Calculated properties

Q: What does r²SCAN+D3(BJ) give for Ag2TeBr6 (R-3) (ordered R3 structure with 33% unlike-atom pairs)?
A: The formation energy is -0.4 eV/atom.

Task: estimate the r²SCAN result for Gd3Pt5 (P-62m).
Answer: unsigned on-site spin magnetic moment (Gd, w/ SOC) 7.00 μB

Q: What does r²SCAN give for EuOH (R-3m)?
A: The largest local magnetic moment (spin contribution) is 6.085 μB.

Q: What does r²SCAN give for Ir2CrGa (P4/mmm)?
A: The total magnetic moment per atom is 0.0 Bohr magnetons per atom.

Task: estimate the PBEsol result for Cs2MgGeCl6 (Fm-3m) (constrained to the Cs2CdGeCl6 lattice).
Answer: lowest Γ-point phonon frequency excluding acoustic modes (imaginary reported as negative) 44.93 1/cm

Q: What does r²SCAN give for Sc3ZrPt12 (P4/mmm)?
A: The worst-axis ρ_0λ is 20.7 ×10⁻¹⁶ Ω m².

Task: estimate the r²SCAN+rVV10 result for V2O3(SeO3)2 (P21/c).
Answer: m*_e (∥ layers) 4.6 m0, density of states effective mass for electrons 5.3 m0, conduction band effective density of states N_c at 300 K 3.1e+20 cm^-3, energy separation to the next conduction band 0.00 eV, m_h 4.1 m0 and hole effective mass parallel to the layers 3.8 m0

Q: What does r²SCAN+U give for ScCr3O9 (Cc)?
A: The electron occupation of the 3d subshell per scandium atom is 1.1, the occupied Sc 3d band center relative to the valence band maximum is -4.41 eV, the electron occupation of the 3d subshell per chromium atom is 3.9, the occupied Cr 3d band center relative to the valence band maximum is -4.71 eV, the electron occupation of the 2p subshell per oxygen atom is 4.7 and the occupied O 2p band center relative to the valence band maximum is -3.91 eV.

Q: What does r²SCAN+rVV10 give for amorphous Si17Te83 (remark: a learned potential made the glass)?
A: The density is 5.06 g/cm3.

Task: estimate the r²SCAN result for NaCuO2 (C2/m).
Answer: m_h* along b 1.8 m0, m_h* (5° from a) 2.8 m0 and hole effective mass at 5° from the c* axis 19 m0

Task: estimate the r²SCAN+U result for NpCl4 (I41/amd).
Answer: electron occupation of the 6d subshell per neptunium atom 2.1, electron occupation of the 5f subshell per neptunium atom 3.7, occupied Np 5f band center relative to the valence band maximum -1.19 eV, electron occupation of the 3p subshell per chlorine atom 5.3 and occupied Cl 3p band center relative to the valence band maximum -1.80 eV

Task: estimate the r²SCAN result for BaCu2F7 (C2/c) (T = 300 K) (remark: metallic, and in good metals electrons carry most of the heat; the lattice part leaves out scattering by electrons, so may be too high).
Answer: κ_lat (a axis) 2.1 W m⁻¹ K⁻¹, LTC along the b-axis 1.9 W m⁻¹ K⁻¹ and c-axis lattice thermal conductivity 1.8 W m⁻¹ K⁻¹

Q: What does r²SCAN give for Y2FeOs3Si4 (P-4m2)?
A: The formation energy is -0.7 eV/atom.

Q: What does r²SCAN with HSE06 band edges give for a P vacancy (V_P) in ordered Cd0.5Zn0.5GeP2 (I-4)?
A: The no. of unpaired electrons for defect charge +1 is 0.00, the no. of unpaired electrons for defect charge 0 is 1 and the no. of unpaired electrons for defect charge -1 is 0.00.

Task: estimate the r²SCAN result for GeIrTe (P21/c).
Answer: formation energy -0.5 eV/atom

Task: estimate the r²SCAN result for Ba4Ag3Sn (Pmm2).
Answer: reflectivity at 450 nm 36 %, reflectivity at 550 nm 46 %, reflectivity at 633 nm 52 % and reflectivity at 650 nm 53 %